| Formula | Symmetry | Functional | Result |
|---|---|---|---|
| Au<sub>2</sub>PdY<sub>3</sub> | No. 123 | DFT-r2SCAN | states at Fermi level with spin-orbit coupling 0.65 per eV per atom |
| Al<sub>2</sub>GaPtSr | No. 107 | DFT-r2SCAN | states at Fermi level with spin-orbit coupling 0.36 per eV per atom |
| InSn<sub>2</sub>Y<sub>5</sub> | No. 140 | DFT-r2SCAN | states at Fermi level with spin-orbit coupling 0.52 per eV per atom |
| BaKPb<sub>4</sub> | No. 216 | DFT-r2SCAN | states at Fermi level with spin-orbit coupling 0.59 per eV per atom |
| AgCu<sub>2</sub>Sn<sub>4</sub> | No. 166 | DFT-r2SCAN | states at Fermi level with spin-orbit coupling 0.36 per eV per atom |
| B<sub>3</sub>Ir<sub>7</sub>Sn<sub>4</sub> | No. 176 | DFT-r2SCAN | states at Fermi level with spin-orbit coupling 0.41 per eV per atom |
| Ca<sub>3</sub>Cu<sub>2</sub>Sb<sub>4</sub>Zn<sub>2</sub> | No. 164 | DFT-r2SCAN | states at Fermi level with spin-orbit coupling 0.012 per eV per atom |
| CuPt-ordered In2SbAs | R3m | r2SCAN+rVV10 | states at Fermi level with spin-orbit coupling 0.005 per eV per atom |
| La<sub>4</sub>PSb<sub>2</sub>Te | No. 10 | r2SCAN+rVV10 | states at Fermi level with spin-orbit coupling 0.29 per eV per atom |
| CuPdPtS<sub>4</sub> | No. 74 | DFT-r2SCAN | states at Fermi level with spin-orbit coupling 0.24 per eV per atom |
| Au<sub>2</sub>InSn<sub>3</sub> | No. 72 | DFT-r2SCAN | states at Fermi level with spin-orbit coupling 0.41 per eV per atom |
| MoPd<sub>12</sub>Sn<sub>3</sub> | No. 123 | DFT-r2SCAN | states at Fermi level with spin-orbit coupling 0.33 per eV per atom |
| K2PtPaO6 | Fm-3m | DFT-r2SCAN | states at Fermi level with spin-orbit coupling 0.37 per eV per atom |
| NaCl-type praseodymium bismuthide | - | r2SCAN+rVV10 | states at Fermi level with spin-orbit coupling 0.17 per eV per atom |
| Al<sub>5</sub>GaIr<sub>6</sub> | No. 65 | DFT-r2SCAN | states at Fermi level with spin-orbit coupling 0.20 per eV per atom |
| Au<sub>4</sub>Ge | No. 125 | DFT-r2SCAN | states at Fermi level with spin-orbit coupling 0.23 per eV per atom |
| Pt<sub>3</sub>Sn<sub>4</sub> | No. 166 | DFT-r2SCAN | states at Fermi level with spin-orbit coupling 0.32 per eV per atom |
| Cd<sub>2</sub>ScSn | No. 123 | DFT-r2SCAN | states at Fermi level with spin-orbit coupling 0.32 per eV per atom |
| Ir<sub>5</sub>NbV<sub>4</sub> | No. 123 | DFT-r2SCAN | states at Fermi level with spin-orbit coupling 0.78 per eV per atom; cohesive energy with spin-orbit coupling 6.25 eV/atom |
| Bi<sub>2</sub>Ga | No. 191 | r2SCAN+rVV10 | states at Fermi level with spin-orbit coupling 0.48 per eV per atom |
| BaGaIrNi | No. 160 | DFT-r2SCAN | states at Fermi level with spin-orbit coupling 0.90 per eV per atom |
| AlCoHfPd | No. 216 | DFT-r2SCAN | states at Fermi level with spin-orbit coupling 0.34 per eV per atom |
| Cs<sub>2</sub>PaScTe<sub>4</sub> | No. 10 | r2SCAN+rVV10 | states at Fermi level with spin-orbit coupling 0.40 per eV per atom |
| NaTl<sub>2</sub> | No. 139 | DFT-r2SCAN | states at Fermi level with spin-orbit coupling 0.35 per eV per atom |